At the r2SCAN level, B33 HfPt shows an energy below which phonons contribute half of the electrical resistivity at 77 K of 9.7 meV.

According to r2SCAN, SrPdAs [P63/mmc] has an energy below which phonons contribute half of the electrical resistivity at 77 K of 9.7 meV.

At the PBEsol with spin–orbit coupling level, VWMo6 [P4/mmm, #123] shows an energy below which phonons contribute half of the electrical resistivity at 77 K of 23 meV.

According to r2SCAN, ordered Hf0.5Ti0.5N [I4_1/amd, #141] has an energy below which phonons contribute half of the electrical resistivity at 77 K of 16 meV.

According to r2SCAN, Hf2InC MAX phase [P63/mmc] has an energy below which phonons contribute half of the electrical resistivity at 77 K of 15 meV.

At the r2SCAN level, NiRhAs [P4/nmm, #129] shows an energy below which phonons contribute half of the electrical resistivity at 77 K of 13 meV.

According to r2SCAN, Ho4PdGa12 [Im-3m] has an energy below which phonons contribute half of the electrical resistivity at 77 K of 12 meV.